compound & space group & theory & colour CIELAB (L*) & colour CIELAB (a*) & colour CIELAB (b*) & colour CIELAB (C*) \\
\hline
NbMoRh$_{6}$ & #123 & r2SCAN & 87 & -1 & 0.00 & 1 \\
Mg5Pd6Pt & Immm & r2SCAN & 82 & 1 & 4 & 4 \\
AgAu$_{14}$Sn & #123 & r2SCAN & 85 & 7 & 17 & 18 \\
SrMg$_{2}$Au$_{2}$ & #123 & r2SCAN & 92 & -1 & 3 & 3 \\
Fe & Cmcm & r2SCAN & 79 & -2 & 0.00 & 2 \\
Ti2RuAl & P4/mmm & r2SCAN & 79 & 0.00 & 1 & 1 \\
Zr$_{4}$Al$_{11}$Ge & #47 & r2SCAN & 81 & -1 & 3 & 3 \\
Mg$_{3}$Au & #165 & r2SCAN & 88 & -2 & 0.00 & 2 \\